1. Mg₁₂Ag₂Ga₅ [C2/m, No. 12]: r²SCAN plasma frequency 4.22 eV, rms Fermi velocity 6.61 ×10⁵ m/s, resistivity times mean free path 19.8 ×10⁻¹⁶ Ω m², lowest plasma frequency 3.59 eV, highest plasma frequency 4.93 eV, resistivity times mean free path along best axis 14.9 ×10⁻¹⁶ Ω m²
2. FeNiAu₂ [P4mm, No. 99]: r²SCAN plasma frequency 6.55 eV, rms Fermi velocity 7.48 ×10⁵ m/s, resistivity times mean free path 10.7 ×10⁻¹⁶ Ω m², lowest plasma frequency 6.15 eV, highest plasma frequency 6.74 eV, resistivity times mean free path along best axis 9.79 ×10⁻¹⁶ Ω m²
3. SrCoAl₂ [Cmcm, No. 63]: r²SCAN plasma frequency 3.00 eV, rms Fermi velocity 3.92 ×10⁵ m/s, resistivity times mean free path 23.4 ×10⁻¹⁶ Ω m², lowest plasma frequency 1.17 eV, highest plasma frequency 4.00 eV, resistivity times mean free path along best axis 13.3 ×10⁻¹⁶ Ω m²
4. Sc₆Ni₂Pd [Immm, No. 71]: r²SCAN plasma frequency 1.94 eV, rms Fermi velocity 1.79 ×10⁵ m/s, resistivity times mean free path 25.1 ×10⁻¹⁶ Ω m², lowest plasma frequency 1.59 eV, highest plasma frequency 2.16 eV, resistivity times mean free path along best axis 19.0 ×10⁻¹⁶ Ω m²
5. Mg₂Pd₄AuSb [R3̄m, No. 166]: r²SCAN plasma frequency 5.36 eV, rms Fermi velocity 7.16 ×10⁵ m/s, resistivity times mean free path 12.7 ×10⁻¹⁶ Ω m², lowest plasma frequency 4.38 eV, highest plasma frequency 5.79 eV, resistivity times mean free path along best axis 11.2 ×10⁻¹⁶ Ω m²
6. Ti₂MnPdPt₂Al₂ [P4̄m2, No. 115]: r²SCAN plasma frequency 2.81 eV, rms Fermi velocity 2.89 ×10⁵ m/s, resistivity times mean free path 19.3 ×10⁻¹⁶ Ω m², lowest plasma frequency 2.75 eV, highest plasma frequency 2.91 eV, resistivity times mean free path along best axis 18.0 ×10⁻¹⁶ Ω m²
7. Mn₃Ni₄Zn [R3̄m, No. 166]: r²SCAN plasma frequency 6.06 eV, rms Fermi velocity 7.05 ×10⁵ m/s, resistivity times mean free path 11.5 ×10⁻¹⁶ Ω m², lowest plasma frequency 5.98 eV, highest plasma frequency 6.10 eV, resistivity times mean free path along best axis 11.4 ×10⁻¹⁶ Ω m²
8. Pt₈AuB₅ [C2/m, No. 12]: r²SCAN plasma frequency 3.92 eV, rms Fermi velocity 6.27 ×10⁵ m/s, resistivity times mean free path 21.8 ×10⁻¹⁶ Ω m², lowest plasma frequency 3.77 eV, highest plasma frequency 4.14 eV, resistivity times mean free path along best axis 19.6 ×10⁻¹⁶ Ω m²